Simulation summary

Q: What does r²SCAN give for ordered Ga1.5Al1.5NP2 (space group Pm)?
A: The lattice parameter a is 6.261 Å, the unit cell dimension b is 3.618 Å and the lattice constant c is 8.841 Å.

Task: estimate the r2SCAN+U result for Ca1 Cr1 La1 O6 Ta1 (space group Pc).
Answer: electric field gradient Vzz at Ca 1.91 ×10²¹ V/m², EFG asymmetry parameter η at the Ca site 0.79, modulus of the calcium nuclear quadrupole coupling e²Qq/h 1.88 MHz, frequency of the uppermost Ca NQR line 0.377 MHz, electric field gradient Vzz at La -10.3 ×10²¹ V/m² and EFG asymmetry parameter η at the La site 0.81

Q: What does HSE12s give for Ca1 Ir2 Sc1 Ta1(100) surface (space group I-4m2) (d_slab = 8.7 Å)?
A: The work function Φ is 3.41 eV.

Q: What does r2SCAN with HSE06 band edges give for v_Ta in As5 Co5 Ta4 (space group I-4)?
A: The emission bandwidth at 300 K for hole capture by a center of charge -2 is 0.22 eV.

Task: estimate the r²SCAN result for Cr2 Li1 S4 (space group Fd-3m).
Answer: formation energy -1.06 eV atom⁻¹

Q: What does SevenNet-0 (machine-learned potential) give for the (0001) surface of RhPd3As8 (space group R-3) (3.5 Å film)?
A: The surface energy σ is 0.59 J/m².

Q: What does PBEsol give for Hf1 Pb1 Se6 Sr2 (space group P4mm)?
A: The density of states within about 0.2 eV of the Fermi energy is 0.403 states/eV per atom.

Q: What does r²SCAN give for Pb1 S1 Se3 Zn3 (space group Cm)?
A: The directionally averaged hole effective mass (harmonic mean) is 0.688 mₑ.

Task: estimate the HSE06 result for Cd3 Se1 Te5 Zn3 (space group P3m1) (+2% uniaxial strain parallel to [0001]).
Answer: min. optical phonon freq. at Γ (imag. as negative) 21.92 1/cm

Q: What does mBEEF give for Mg6MnAs2 (space group P3) (remark: doubtful: it includes the strain energy of another functional's geometry)?
A: The relative energy taking the P-62m atomic ordering with 50% unlike-species pairs as zero is 31.90 meV/atom.

Task: estimate the r²SCAN result for Al1 Ca2 Cu3 Sn4 (space group P-4m2).
Answer: calculated E_gap 0.00 eV

Task: estimate the r²SCAN result for Rh3 Ta1 Ti4 (space group P4/mmm).
Answer: formation energy -0.62 eV atom⁻¹

Task: estimate the r2SCAN+rVV10 result for Bi1 Cr1 Se2 (space group R-3m).
Answer: wavelength of the dip in reflectivity 650 nm and R_min at the reflectivity dip 42 %

Q: What does r²SCAN give for CmRuCu (space group Imma)?
A: The ρλ along the worst axis is 24.6 ×10⁻¹⁶ Ω m².

Q: What does r²SCAN give for Au1 Ir1 La2 Mg4 (space group Amm2) (remark: metallic, and in good metals electrons carry most of the heat)?
A: The B/G is 2.66, the longitudinal speed of sound is 3.70 km/s, the transverse speed of sound is 1.85 km/s, the average sound velocity is 2.08 km/s, the θD is 215 K and the κL,min is 0.50 W m-1 K-1.

Task: estimate the HSE06 result for Cu2 Hg1 Se1 Si1 Te3(11-1) surface (space group Cm) (top layer half a layer of Hg, then Te, from the bulk band edges).
Answer: valence band maximum below the vacuum level 4.81 eV

Q: What does r2SCAN+rVV10 give for C23H16S (space group P-1)?
A: The energy above the hull (EAH) is 141 meV/atom, the cohesive energy (E_coh) is 5.43 eV atom⁻¹ and the density is 1.39 g/cm³.

Task: estimate the r²SCAN result for Ga4 O7 Sr1 (space group Pmn21) (at 300 kelvin).
Answer: cutoff frequency for 50% of the phonon heat transport in 100 nm grains 80 1/cm and cutoff frequency for 90% of the phonon heat transport in 100 nm grains 370 1/cm

Q: What does r²SCAN give for a (010) film of Fe2CoPt3 (about 11 Å thick ({110} on the underlying tetragonal axes), with Cu for the outermost Fe)?
A: The density of states within about 0.2 eV of the Fermi energy is 0.588 states/eV per atom, the degree of spin polarisation around EF is -48.19 % and the largest on-site spin moment is 3.424 μ_B.

Q: What does HSE06+SOC give for Cd3 O2 S1 (space group Cc)?
A: The Seebeck coefficient along the most conductive principal axis at 600 K without doping is -600 μV K⁻¹, the Seebeck coefficient along the most conductive principal axis at 900 K without doping is -442 μV K⁻¹, the thermoelectric power of the undoped crystal along its second-best conducting axis at 600 K is -884 μV K⁻¹, the thermoelectric power of the undoped crystal along its second-best conducting axis at 900 K is -584 μV K⁻¹, the intrinsic Seebeck coefficient along the least conductive principal axis at 600 K is -901 μV K⁻¹ and the intrinsic Seebeck coefficient along the least conductive principal axis at 900 K is -601 μV K⁻¹.

Task: estimate the r2SCAN+SOC result for conduction-band electrons in barium molybdate(VI) (BaMoO4) (space group P21/m) (remark: The electrons are so heavy that they may hop rather than move in bands, which the calculation assumes).
Answer: highest power factor normalised by the relaxation time at 300 K 14 ×10¹⁰ W/(m K² s), highest power factor normalised by the relaxation time at 600 K 14 ×10¹⁰ W/(m K² s) and highest power factor normalised by the relaxation time at 900 K 13 ×10¹⁰ W/(m K² s)

Task: estimate the HSE06+SOC result for holes in Ba1 Cl4 Zn1 (space group Pbcn).
Answer: thermopower S with 1e+18 carriers/cm³ at 600 K 732 μV K⁻¹, thermopower S with 1e+19 carriers/cm³ at 600 K 534 μV K⁻¹, thermopower S with 1e+20 carriers/cm³ at 600 K 339 μV K⁻¹ and thermopower S with 1e+21 carriers/cm³ at 600 K 169 μV K⁻¹

Q: What does r²SCAN give for Au2 Bi1 Sr5 (space group I4/mcm)?
A: The formation energy is -0.78 eV atom⁻¹.

Task: estimate the r²SCAN result for Hf3CSb (space group Cmcm).
Answer: hafnium 5d density of states at the Fermi energy per eV per hafnium atom 0.55, carbon 2p density of states at the Fermi energy per eV per carbon atom 0.080, antimony 5s density of states at the Fermi energy per eV per antimony atom 0.011 and antimony 5p density of states at the Fermi energy per eV per antimony atom 0.11